| formula | symmetry | functional | electron mass m* in the basal (ab) plane [m_e] | electron effective mass along the c axis [m_e] |
|---|---|---|---|---|
| Ge3As2Se6 | R-3m | r²SCAN+rVV10 | 0.16 | 1.4 |